CaInAsO (space group P63mc); r2SCAN+D3(BJ)-ATM; min. optical phonon freq. at Γ (imag. as negative): 51.30 cm-1; average electronic part of the relative permittivity: 7.018; polarization-averaged long-wavelength refractive index: 2.649